DFT results

## Pb$_2$BeTi$_6$ (space group P$\bar{6}$2m, No. 189)
DFT-r2SCAN results
volume of the unit cell (9 atoms): 163.1 Å³